Compound, Space group, Case, Method, Remark, Result
C15 NbCo2, "Fd-3m, no. 227", +1% [111] uniaxial strain, SevenNet-0 (machine-learned potential), -, lowest optical phonon at the zone centre (negative if imaginary) 51.04 cm⁻¹
NiAsTe, "Pmn2_1, no. 31", -, DFT-HSE06, -, lowest optical phonon at the zone centre (negative if imaginary) 90.91 cm⁻¹
MgZnCdO3, P1, -, DFT-PBEsol, -, lowest optical phonon at the zone centre (negative if imaginary) 68.92 cm⁻¹
In6PAs3Sb2, "P3m1, no. 156", -, DFT-PBEsol, "metallic, and in good metals electrons carry most of the heat; the lattice part leaves out scattering by electrons, so may be too high", lowest optical phonon at the zone centre (negative if imaginary) 24.13 cm⁻¹; mean lattice thermal conductivity at 300 K 8.461 W/(m K); lattice thermal conductivity across the c axis at 300 K 9.355 W/(m K); mean lattice thermal conductivity at 300 K with a single isotope of each element 8.483 W/(m K)